Calculated properties

Task: estimate the MACE-MPA-0 (machine-learned potential) result for rhombohedral Ga3AlO6 [R-3].
Answer: unit cell volume (hexagonal axes) 579.1 Å³, number of formula units Z 6 and volume per atom 9.651 Å³